Calculations on AlAuS2 in No. 166 with PET-OMat-S+D3(BJ) (machine-learned potential) yield a volume of the unit cell (hexagonal axes, 12 atoms) of 228.4 Å³. With PBE, we obtain for Sr9Ag2As2S7 in No. 166 a volume of the conventional unit cell (hexagonal axes, Z = 3) of 1642 Å³ and a volume per atom of 27.37 Å³. With r²SCAN+rVV10, we obtain for SnCSi in P3m1 a conventional cell volume (Z = 2) of 103.8 Å³ and a volume per atom of 17.30 Å³. With PET-MAD-S 1.6 (machine-learned potential), we obtain for cubic Laves phase Pt2La a conventional cell volume (Z = 8) of 480.7 Å³. With HSE06, we obtain for scandium monogermanide in No. 11 a unit cell volume of 76.07 Å³ and a number of formula units Z of 2. Calculations on V6TiGe6 in No. 191 with r2SCAN yield a cell volume of 192.8 Å³ and a number of atoms in the cell of 13. Calculations on InGa2Al3As6 in Pm with PET-MAD-S 1.6+D3(BJ) (machine-learned potential) yield a unit cell volume (12 atoms) of 280.6 Å³. Calculations on tin monoxide in No. 64 with rVV10 yield a volume of the conventional unit cell (16 atoms) of 300.4 Å³ and a volume per atom of 18.77 Å³. With PBE, we obtain for GaIn3Se3S3 in No. 1 a unit cell volume of 238.2 Å³ and a number of formula units Z of 1. With PBE, we obtain for Heusler GaTiRu2 in No. 225 a volume of the unit cell of 227.4 Å³, a number of atoms in the cell of 16 and a volume per atom of 14.21 Å³. With r²SCAN+U, we obtain for Ti2PbO6 in No. 12 a conventional cell volume of 217.8 Å³, a number of atoms in the cell of 18 and a volume per atom of 12.10 Å³. With r²SCAN+D4, we obtain for GaTeCl in No. 156 a volume of the conventional unit cell (Z = 1) of 92.79 Å³.